{"compound": "Ge1 P4 Si2", "space_group": "P21/m", "method": "DFT-PBE", "volume of the conventional unit cell (Z = 2) [Å³]": 315.4, "volume per atom [Å³]": 22.53}
{"compound": "Cr2 O12 Se4 Zn1", "space_group": "Pc", "method": "r2SCAN+U", "volume of the conventional unit cell (Z = 2) [Å³]": 515.7}
{"compound": "Mg2Ni3Si", "space_group": "R-3m", "method": "r2SCAN+rVV10", "volume of the conventional unit cell (hexagonal axes, Z = 3) [Å³]": 230.9, "volume per atom [Å³]": 12.83}
{"compound": "Ba1 Fe1 La1 O6 Ti1", "space_group": "F-43m", "method": "DFT-PBEsol", "remark": "doubtful", "volume of the conventional unit cell [Å³]": 461.0, "number of formula units Z": 4}